{"compound": "Al₂BAs₃", "space_group": "#119", "method": "r2SCAN meta-GGA", "cell volume V [Å³]": 236.5, "number of formula units Z": 2, "volume per atom [Å³]": 19.71}
{"compound": "TaSi₄C₅", "space_group": "#160", "method": "GGA-PBE", "cell volume V (hexagonal axes) [Å³]": 337.9, "number of atoms in the cell": 30}